HSEsol run on WCu2 [I4/mmm] finished: unit cell volume (6 atoms) = 76.66 Å³
r²SCAN run on VRhGa2 [P-3m1] finished: unit cell volume = 119.7 Å³, number of atoms in the cell = 8